Calculated properties

At the DFT (r2SCAN) level, Cu₃IrSc₄ [P4/mmm, no. 123] shows a R(450 nm) of 30 %, a R(550 nm) of 40 %, a R(633 nm) of 45 % and a R(650 nm) of 46 %. According to DFT (r2SCAN), CuPt₅Zn₆ [Cmmm, no. 65] has a R(450 nm) of 50 %, a R(550 nm) of 57 %, a R(633 nm) of 62 % and a R(650 nm) of 64 %.